Computed values

[rVV10] MgVPO2F8 (Cm): cell volume V (26 atoms) = 357.4 Å³, volume per atom = 13.75 Å³
[PBEsol] TiNbSi4 (F222): conventional cell volume (Z = 4) = 338.3 Å³
[r²SCAN] Y2ZnGa3Al4 (P-4m2): unit cell volume (10 atoms) = 188.6 Å³
[MACE-MPA-0 (machine-learned potential)] Zn2InAl3O8 (R-3m): conventional cell volume (hexagonal axes) = 447.5 Å³, number of formula units Z = 3, volume per atom = 10.65 Å³
[r²SCAN+rVV10] InAlNbSe5 (P-1): unit cell volume (Z = 2) = 389.9 Å³
[MACE-MPA-0 (machine-learned potential)] MgAl2Ga (I-4m2): conventional cell volume (8 atoms) = 142.9 Å³
[PBEsol] TiMoP (Pmmn): cell volume V = 86.30 Å³, number of atoms in the cell = 6
[PBEsol] TiCo2Al5 (I4/mmm): cell volume (16 atoms) = 215.6 Å³
[r²SCAN+rVV10] Li2Mn3I8 (R-3m): unit cell volume (hexagonal axes) = 1296 Å³, number of formula units Z = 3
[r²SCAN+rVV10] Ge3S5 (C2/c): volume of the unit cell (32 atoms) = 889.9 Å³
[r²SCAN+D4] C4H2P2OCl4 (P-421m): unit cell volume = 504.9 Å³, number of atoms in the cell = 26
[PBE] SnSi3 (P-4m2): conventional cell volume = 95.58 Å³, number of formula units Z = 1, volume per atom = 23.89 Å³
[PET-OMat-S (machine-learned potential)] CaGa2As2 (P21/c): conventional cell volume (Z = 4) = 470.7 Å³
[SevenNet-0 (machine-learned potential)] Cs2TlAs (Amm2) (remark: doubtful: it relaxed to a cell whose proportions differ from the given one's by over 8%): unit cell volume = 361.6 Å³, number of formula units Z = 2
[PBE+D3(BJ)] Cu2WS2Se2 (Fmm2): volume of the unit cell (Z = 4) = 606.1 Å³
[PET-OMAD-S (machine-learned potential)] Zn3S2Se (P3m1): unit cell volume (12 atoms) = 242.8 Å³
[MACE-MPA-0 (machine-learned potential)] PtNi3Ge4 (Pm): unit-cell volume = 116.6 Å³, number of atoms in the cell = 8
[r²SCAN+rVV10] P4O7S (Cm): volume of the conventional unit cell (Z = 2) = 422.6 Å³, volume per atom = 17.61 Å³
[PET-OMAD-S (machine-learned potential)] RuCu (P4/nmm): cell volume (4 atoms) = 50.08 Å³, volume per atom = 12.52 Å³
[r²SCAN] MgTi4N5 (I4/m): unit cell volume (20 atoms) = 189.8 Å³
[MACE-MPA-0 (machine-learned potential)] Gd2AlGaO6 (Cm): volume of the unit cell = 264.9 Å³, number of atoms in the cell = 20, volume per atom = 13.25 Å³
[r²SCAN+U] Ba2AlMoO6 (I4/mmm): unit cell volume (Z = 2) = 250.6 Å³
[r²SCAN] LiMgHf2HgB7 (P-3m1): cell volume (Z = 2) = 266.4 Å³, volume per atom = 11.10 Å³
[PBE] Hf2N2S (P-3m1): conventional cell volume = 72.35 Å³, number of formula units Z = 1